DFT results

Compound  Symmetry  Functional  Remark  Result
Ir3RhSc4  I4/mmm, tetragonal  r²SCAN  -  volume of the conventional unit cell (16 atoms) 265.0 Å³
HfSiO4  I41/amd  PBE  -  volume of the conventional unit cell 261.6 Å³; number of atoms in the cell 24; volume per atom 10.90 Å³
CaAgCoF6  C2/c  r²SCAN+U  -  volume of the conventional unit cell (Z = 4) 507.2 Å³
Sr6ScGa(BO3)6  R-3  HSE06  -  volume of the conventional unit cell (hexagonal axes, 96 atoms) 1147 Å³
Tl3BrF2  P2_1/m, monoclinic  r²SCAN+rVV10  -  volume of the conventional unit cell 308.4 Å³; number of atoms in the cell 12
YSc2InC  P4/mmm  optB86b-vdW  -  volume of the conventional unit cell (Z = 1) 100.7 Å³
inverse perovskite InTi3C  -  PBEsol  -  volume of the conventional unit cell (Z = 1) 73.99 Å³
CuHo2SrO5  Pnma, orthorhombic  r²SCAN  -  volume of the conventional unit cell (Z = 4) 469.1 Å³; volume per atom 13.03 Å³
Sr4As2O  I4mm, tetragonal  r²SCAN  -  volume of the conventional unit cell 386.0 Å³; number of atoms in the cell 14
Zr2SbAs  R3m  r²SCAN  -  volume of the conventional unit cell (hexagonal axes) 268.8 Å³; number of atoms in the cell 12
KSCl5  P1, triclinic  r²SCAN  -  volume of the conventional unit cell 201.5 Å³; number of formula units Z 1
La2BiTe  Pmmn  r²SCAN+SOC  -  volume of the conventional unit cell 284.3 Å³; number of atoms in the cell 8
MoSi4C5  R3m, rhombohedral  MACE-MPA-0 (machine-learned potential)  -  volume of the conventional unit cell (hexagonal axes, Z = 3) 327.7 Å³
Cu8Pt3NiCo2  C2, monoclinic  PBEsol  -  volume of the conventional unit cell (Z = 2) 338.3 Å³
AlGaO3  R3c, rhombohedral  MACE-MPA-0 (machine-learned potential)  -  volume of the conventional unit cell (hexagonal axes, Z = 6) 279.4 Å³
GaScIn2N4  Cmmm  WC  -  volume of the conventional unit cell 187.3 Å³; number of formula units Z 2
Mg2CdZnO4  R3m  r²SCAN  -  volume of the conventional unit cell (hexagonal axes) 247.6 Å³; number of formula units Z 3
Mn3CrGa2  Amm2  PBEsol  -  volume of the conventional unit cell (12 atoms) 137.6 Å³
Ga2SeS  P63mc  PET-OMat-S+D3(BJ) (machine-learned potential)  -  volume of the conventional unit cell 184.1 Å³; number of formula units Z 2; volume per atom 23.01 Å³
IrNi2Si4  R-3m  MACE-MPA-0 (machine-learned potential)  -  volume of the conventional unit cell (hexagonal axes) 289.9 Å³; number of atoms in the cell 21; volume per atom 13.80 Å³
NiCo2Ta  I-4m2, tetragonal  r²SCAN  -  volume of the conventional unit cell (Z = 2) 97.07 Å³; volume per atom 12.13 Å³
InAlN2  P3m1  PBEsol  -  volume of the conventional unit cell 103.2 Å³; number of formula units Z 2
WNbSi4  Cmmm, orthorhombic  PBEsol  -  volume of the conventional unit cell 166.5 Å³; number of formula units Z 2
In3CuK2Se6  C2/c, monoclinic  revPBE  -  volume of the conventional unit cell 3090 Å³; number of atoms in the cell 96
ordered Hf0.5Ti0.5O2  P4/mmm, tetragonal  CHGNet 0.3.0 (machine-learned potential)  -  volume of the conventional unit cell (6 atoms) 61.09 Å³; volume per atom 10.18 Å³
AlLiSi2As4  Pna2_1, orthorhombic  r²SCAN  -  volume of the conventional unit cell (Z = 4) 696.3 Å³
Fr2SiS3  C2/m  r²SCAN+rVV10  -  volume of the conventional unit cell (Z = 4) 817.0 Å³; volume per atom 34.04 Å³
InPd2Gd  Fm-3m, cubic  PET-OMat-S (machine-learned potential)  -  volume of the conventional unit cell 321.7 Å³; number of atoms in the cell 16
GaGd3O6  Cmc2_1, orthorhombic  r²SCAN  -  volume of the conventional unit cell (40 atoms) 554.4 Å³; volume per atom 13.86 Å³
NiMo12Si3  Pmmm, orthorhombic  r²SCAN  -  volume of the conventional unit cell (Z = 1) 232.2 Å³
V3Hf3C5N  P4/mmm, tetragonal  HSE06  doubtful  volume of the conventional unit cell (12 atoms) 130.1 Å³
Be4CdS3Te2  Imm2, orthorhombic  r²SCAN  -  volume of the conventional unit cell 390.8 Å³; number of formula units Z 2